Computed values

We ran hybrid DFT (HSE06) on RaTiO3 in P63/mmc and found that its unit cell volume (Z = 2) is 154.5 Å³.
We ran RPBE on silicon hexaboride (SiB6) in Pm-3m, no. 221 and found that its cell volume is 71.82 Å³ and its number of formula units Z is 1.
We ran DFT (PBEsol) on Nb4Ru in R-3m, no. 166 and found that its cell volume (hexagonal axes, Z = 3) is 248.5 Å³.
We ran GFN1-xTB (tight binding) on Ga5AlN6 in Pmm2, no. 25 and found that its unit-cell volume is 153.7 Å³, its number of formula units Z is 1 and its volume per atom is 12.81 Å³.